Simulation summary

1. WS2 (space group P63/mmc): HSE06+D3 conventional cell volume (6 atoms) 100.5 Å³, volume per atom 16.75 Å³
2. CoSeS (space group Pmn21): r2SCAN meta-GGA conventional cell volume (Z = 2) 95.28 Å³
3. Zn4Pd4MgLi3 (space group Cm): SevenNet-l3i5 (machine-learned potential) conventional cell volume (24 atoms) 350.8 Å³, volume per atom 14.62 Å³
4. CuMnThGe2 (space group I-4m2): r2SCAN meta-GGA conventional cell volume (10 atoms) 182.6 Å³, volume per atom 18.26 Å³
5. Al4VTi (space group I41md): DFT (PBEsol) conventional cell volume (Z = 4) 357.8 Å³
6. RbNpP2O8 (space group P-3): r2SCAN meta-GGA conventional cell volume (Z = 1) 197.8 Å³
7. Ca3Cu2 (space group P4/mbm): r2SCAN meta-GGA conventional cell volume (Z = 2) 261.7 Å³
8. Au2Mo4Ca (space group P4mm): r2SCAN meta-GGA conventional cell volume (Z = 2) 266.1 Å³
9. L12 Pd3Mn (space group Pm-3m): r2SCAN meta-GGA conventional cell volume (4 atoms) 59.39 Å³, volume per atom 14.85 Å³
10. Co2CrTaAs2 (space group I-42d): DFT (PBE) conventional cell volume (Z = 4) 362.2 Å³
11. SnGeSi4O12 (space group C2): SevenNet-l3i5 (machine-learned potential) conventional cell volume 510.7 Å³, number of formula units Z 2
12. Mn2Ag3O8 (space group C2/m): r2SCAN meta-GGA conventional cell volume (Z = 2) 333.6 Å³